{"formula": "orthorhombic Ag1 Cu2 Ga1 S4", "sg": "Pmn21", "xc": "PBEsol+DMFT", "γ [mJ/(mol K²)]": 15.632}